Computed values

Na₂UO₅B (Cmcm) | r²SCAN+U | total magnetic moment per atom 0.00 μB/atom